| compound | symmetry | theory | density [g cm⁻³] |
|---|---|---|---|
| Co<sub>2</sub>Zn<sub>2</sub>Ge | P-3m1 | DFT (r2SCAN) | 7.89 |
| Ba4Sm4Zn4Mn2Fe2O21 | P-4m2 | r²SCANh | 6.99 |